According to r²SCAN, intermetallic Nb$_{6}$NiRu (Pm$\bar{3}$, cubic) has an Im ε$_{inter}$ at ħω = 0.5 eV of 106, an Im ε$_{inter}$ at ħω = 0.75 eV of 74, an Im ε$_{inter}$ at ħω = 1 eV of 76, an Im ε$_{inter}$ at ħω = 1.25 eV of 65, an Im ε$_{inter}$ at ħω = 1.5 eV of 51 and an Im ε$_{inter}$ at ħω = 2 eV of 38.
At the r²SCAN level, intermetallic Y$_{3}$Zn$_{4}$Ga$_{2}$ (C2/m, monoclinic) shows an Im ε$_{inter}$ at ħω = 3 eV of 8.8 and an Im ε$_{inter}$ at ħω = 5 eV of 9.8.
At the r²SCAN level, Sc4MgRu3 (P4/mmm) shows an Im ε$_{inter}$ at ħω = 0.5 eV of 79, an Im ε$_{inter}$ at ħω = 0.75 eV of 34, an Im ε$_{inter}$ at ħω = 1 eV of 24, an Im ε$_{inter}$ at ħω = 1.25 eV of 19, an Im ε$_{inter}$ at ħω = 1.5 eV of 26 and an Im ε$_{inter}$ at ħω = 2 eV of 19.
At the r²SCAN level, Zr$_{2}$Cu$_{2}$GeSiAs$_{2}$ (P$\bar{4}$m2, tetragonal) shows an Im ε$_{inter}$ at ħω = 0.5 eV of 38, an Im ε$_{inter}$ at ħω = 0.75 eV of 34, an Im ε$_{inter}$ at ħω = 1 eV of 25, an Im ε$_{inter}$ at ħω = 1.25 eV of 22, an Im ε$_{inter}$ at ħω = 1.5 eV of 20 and an Im ε$_{inter}$ at ħω = 2 eV of 19.
According to r²SCAN, intermetallic LaMgAl (P$\bar{6}$2m, hexagonal) has an Im ε$_{inter}$ at ħω = 3 eV of 8.6 and an Im ε$_{inter}$ at ħω = 5 eV of 6.2.
According to r²SCAN+rVV10, SmYbSe3 (Cmcm) has an Im ε$_{inter}$ at ħω = 0.5 eV of 21, an Im ε$_{inter}$ at ħω = 0.75 eV of 7.5, an Im ε$_{inter}$ at ħω = 1 eV of 3.0, an Im ε$_{inter}$ at ħω = 1.25 eV of 3.5, an Im ε$_{inter}$ at ħω = 1.5 eV of 1.9 and an Im ε$_{inter}$ at ħω = 2 eV of 1.7.
According to r²SCAN, intermetallic La$_{3}$Zn$_{4}$Sn$_{4}$ (Immm, orthorhombic) has an Im ε$_{inter}$ at ħω = 3 eV of 18 and an Im ε$_{inter}$ at ħω = 5 eV of 7.8.
According to r²SCAN, intermetallic Hf$_{2}$CuZn (Amm2, orthorhombic) has an Im ε$_{inter}$ at ħω = 0.5 eV of 58, an Im ε$_{inter}$ at ħω = 0.75 eV of 48, an Im ε$_{inter}$ at ħω = 1 eV of 33, an Im ε$_{inter}$ at ħω = 1.25 eV of 22, an Im ε$_{inter}$ at ħω = 1.5 eV of 21 and an Im ε$_{inter}$ at ħω = 2 eV of 13.
At the r²SCAN level, intermetallic SrIr$_{2}$GaSn (P4/nmm, tetragonal) shows an Im ε$_{inter}$ at ħω = 3 eV of 11 and an Im ε$_{inter}$ at ħω = 5 eV of 5.4.
According to r²SCAN, the lanthanum tin oxide LaSnO (P4/nmm, tetragonal) has an Im ε$_{inter}$ at ħω = 0.5 eV of 5.6, an Im ε$_{inter}$ at ħω = 0.75 eV of 6.0, an Im ε$_{inter}$ at ħω = 1 eV of 4.9, an Im ε$_{inter}$ at ħω = 1.25 eV of 12, an Im ε$_{inter}$ at ħω = 1.5 eV of 23 and an Im ε$_{inter}$ at ħω = 2 eV of 6.9.
According to r²SCAN, intermetallic HfPt$_{2}$Zn (Fm$\bar{3}$m, cubic) has an Im ε$_{inter}$ at ħω = 3 eV of 7.4 and an Im ε$_{inter}$ at ħω = 5 eV of 8.6.
According to r²SCAN, intermetallic V$_{5}$WMo$_{4}$ (P4/mmm, tetragonal) has an Im ε$_{inter}$ at ħω = 0.5 eV of 55, an Im ε$_{inter}$ at ħω = 0.75 eV of 34, an Im ε$_{inter}$ at ħω = 1 eV of 29, an Im ε$_{inter}$ at ħω = 1.25 eV of 27, an Im ε$_{inter}$ at ħω = 1.5 eV of 28 and an Im ε$_{inter}$ at ħω = 2 eV of 27.
According to r²SCAN, intermetallic Mg$_{4}$Ga$_{15}$Al (P4/mmm, tetragonal) has an Im ε$_{inter}$ at ħω = 0.5 eV of 173, an Im ε$_{inter}$ at ħω = 0.75 eV of 135, an Im ε$_{inter}$ at ħω = 1 eV of 120, an Im ε$_{inter}$ at ħω = 1.25 eV of 65, an Im ε$_{inter}$ at ħω = 1.5 eV of 36 and an Im ε$_{inter}$ at ħω = 2 eV of 19.
At the r²SCAN level, intermetallic IrPdIn$_{2}$ (P4/mmm, tetragonal) shows an Im ε$_{inter}$ at ħω = 3 eV of 13 and an Im ε$_{inter}$ at ħω = 5 eV of 9.0.
According to r²SCAN, TaNi6Cu5 (P2/m) has an Im ε$_{inter}$ at ħω = 3 eV of 12 and an Im ε$_{inter}$ at ħω = 5 eV of 7.8.
According to r²SCAN, the strontium iridium zinc germanide Sr$_{2}$IrZn$_{3}$Ge$_{4}$ (P$\bar{4}$m2, tetragonal) has an Im ε$_{inter}$ at ħω = 3 eV of 9.6 and an Im ε$_{inter}$ at ħω = 5 eV of 8.5.
At the r²SCAN level, Mg7Zn3 (P63mc) shows an Im ε$_{inter}$ at ħω = 0.5 eV of 193, an Im ε$_{inter}$ at ħω = 0.75 eV of 107, an Im ε$_{inter}$ at ħω = 1 eV of 81, an Im ε$_{inter}$ at ħω = 1.25 eV of 54, an Im ε$_{inter}$ at ħω = 1.5 eV of 35 and an Im ε$_{inter}$ at ħω = 2 eV of 18.
At the r²SCAN level, intermetallic ScPt$_{9}$Ga$_{2}$ (P4/mmm, tetragonal) shows an Im ε$_{inter}$ at ħω = 0.5 eV of 22, an Im ε$_{inter}$ at ħω = 0.75 eV of 39, an Im ε$_{inter}$ at ħω = 1 eV of 39, an Im ε$_{inter}$ at ħω = 1.25 eV of 27, an Im ε$_{inter}$ at ħω = 1.5 eV of 24 and an Im ε$_{inter}$ at ħω = 2 eV of 27.
At the r²SCAN level, intermetallic ScZrFe$_{2}$ (Fm$\bar{3}$m, cubic) shows an Im ε$_{inter}$ at ħω = 3 eV of 16 and an Im ε$_{inter}$ at ħω = 5 eV of 10.
According to r²SCAN+rVV10, Y$_{4}$Sb$_{2}$PTe (P2/m, monoclinic) has an Im ε$_{inter}$ at ħω = 3 eV of 10 and an Im ε$_{inter}$ at ħω = 5 eV of 9.7.
According to r²SCAN, Ca3Co8B6 (Fmmm) has an Im ε$_{inter}$ at ħω = 3 eV of 9.9 and an Im ε$_{inter}$ at ħω = 5 eV of 6.8.
At the r²SCAN level, intermetallic Co$_{2}$Ni$_{3}$ (R$\bar{3}$m, rhombohedral) shows an Im ε$_{inter}$ at ħω = 0.5 eV of 50, an Im ε$_{inter}$ at ħω = 0.75 eV of 45, an Im ε$_{inter}$ at ħω = 1 eV of 37, an Im ε$_{inter}$ at ħω = 1.25 eV of 29, an Im ε$_{inter}$ at ħω = 1.5 eV of 27 and an Im ε$_{inter}$ at ħω = 2 eV of 20.
At the r²SCAN level, intermetallic Y$_{3}$Ni$_{3}$Ir (Cmcm, orthorhombic) shows an Im ε$_{inter}$ at ħω = 0.5 eV of 57, an Im ε$_{inter}$ at ħω = 0.75 eV of 49, an Im ε$_{inter}$ at ħω = 1 eV of 41, an Im ε$_{inter}$ at ħω = 1.25 eV of 35, an Im ε$_{inter}$ at ħω = 1.5 eV of 30 and an Im ε$_{inter}$ at ħω = 2 eV of 22.
According to r²SCAN, the calcium zirconium iron silicide CaZrFe$_{4}$Si$_{4}$ (P4/mmm, tetragonal) has an Im ε$_{inter}$ at ħω = 0.5 eV of 54, an Im ε$_{inter}$ at ħω = 0.75 eV of 42, an Im ε$_{inter}$ at ħω = 1 eV of 33, an Im ε$_{inter}$ at ħω = 1.25 eV of 28, an Im ε$_{inter}$ at ħω = 1.5 eV of 24 and an Im ε$_{inter}$ at ħω = 2 eV of 16.